AlAsHf4 in I422, no. 97 by DFT-r2SCAN => Drude plasma frequency 2.88 eV, RMS Fermi velocity 4.38 ×10⁵ m/s, ρ0λ product 27.1 ×10⁻¹⁶ Ω m², minimum unscreened plasma frequency 2.54 eV, plasma frequency along the direction where it is highest 3.47 eV, ρλ along the most favorable axis 18.5 ×10⁻¹⁶ Ω m²
Pd2Se3Tl in P-3m1, no. 164, temperature: 300 by DFT-PBEsol (remark: without scattering by electrons) => phonon thermal conductivity κph in the best heat-conducting direction at 300 K (Boltzmann transport, PBEsol functional) 1.96 W m-1 K-1, average κL at 300 K without isotope scattering (PBEsol, phonon BTE) 1.57 W m-1 K-1, a-axis lattice thermal conductivity at 300 K (BTE, PBEsol) 1.96 W m-1 K-1, lattice thermal conductivity along the b axis at 300 K from the Boltzmann transport equation with PBEsol 1.96 W m-1 K-1, PBEsol phonon thermal conductivity in the c direction at 300 K from the Boltzmann transport equation 0.70 W m-1 K-1
Ga2InLa8 in Immm, no. 71 by DFT-r2SCAN => reflectance at a wavelength of 450 nm 64 %, reflectance at a wavelength of 550 nm 65 %, reflectance at a wavelength of 633 nm 66 %, reflectance at a wavelength of 650 nm 66 %
In2O6SnSr in R3, no. 146, in the unit cell of CaIn2SnO6 by DFT-r2SCAN => softest optical mode frequency at q = 0 (negative if unstable) 123.7 cm⁻¹, average high-frequency dielectric constant 4.006, polarization-averaged long-wavelength refractive index 2.002, extraordinary minus ordinary refractive index -0.044
calcium ferrite-type magnesium aluminate in Pnma, no. 62, oxygen interstitial by DFT-HSE06 => (2+/0) defect level above the top of the valence band 0.33 eV, (2+/0) defect level below the bottom of the conduction band 6.80 eV, (0/2-) defect level above the top of the valence band 4.07 eV, (0/2-) defect level below the bottom of the conduction band 3.07 eV
ScV0.75As0.25O4 in I41/amd, no. 141, disordered solid solution by DFT-HSE06 => calculated band gap with SOC 4.43 eV, calculated bandgap bowing coefficient b 1.02 eV
AlAu6CuSr2 in C2/m, no. 12 by DFT-r2SCAN => interband imaginary permittivity ε″ at 0.5 eV 73, interband imaginary permittivity ε″ at 0.75 eV 44, interband imaginary permittivity ε″ at 1 eV 34, interband imaginary permittivity ε″ at 1.25 eV 24, interband imaginary permittivity ε″ at 1.5 eV 20, interband imaginary permittivity ε″ at 2 eV 14
CaCoLaO4 in I4mm, no. 107 by r2SCAN+U shifted to the HSE06 gap => long-wavelength index of refraction 2.20, clamped-ion dielectric permittivity ε(∞) 4.85, index of refraction at 589 nm 2.30, Δn(λ → ∞) 0.075, birefringence at 589 nm 0.063, Abbe number (νd) 14
ZrSe2 monolayer contacted by Ga(010) by r2SCAN+rVV10 => unrelaxed interfacial cleavage energy 0.786 J m⁻², interfacial separation d_int 2.49 Å, contact work function 4.78 eV, ΔE_vac on adding the sheet 0.250 eV
SrTiO3(100)/PbS(100) by r2SCAN+rVV10 with HSE06 band edges => valence band offset (SrTiO3 relative to PbS) -2.36 eV
titanium trisulfide in P21/m, no. 11 by r2SCAN+rVV10 and r2SCAN => Fröhlich coupling constant α for electrons 0.439, stabilisation energy of the electron polaron 18 meV, polaron-renormalized electron effective mass 0.96 m_0, hole Fröhlich coupling constant 0.446, Eb (hole polaron) 18 meV
V2Ni9Sn in P4/mmm by DFT-r2SCAN => d ln M/d ln V 2.75, K 212 GPa